pyrochlore Y2Mn2O7
functional: DFT-PBEsol
volume of the unit cell: 957.3 Å³
number of atoms in the cell: 88

Be4Zn2Se5Te [P3m1]
functional: DFT (r2SCAN)
volume of the unit cell: 239.8 Å³
number of atoms in the cell: 12

monoclinic K4AuCuAsP [Cm, monoclinic]
functional: MACE-MPA-0 (machine-learned potential)
volume of the unit cell: 452.1 Å³
number of formula units Z: 2

3R-TaS2 [R3m]
functional: optB88-vdW
volume of the unit cell (hexagonal axes, 9 atoms): 177.7 Å³
volume per atom: 19.74 Å³